DFT results

Task: estimate the SOGGA11 result for SnIn2CdAs3P (Cm) (Cm configuration, 50% heteroatomic pairs) (remark: doubtful: it includes the strain energy of another functional's geometry).
Answer: energy relative to the Cm order with 67% unlike pairs 12.51 meV/atom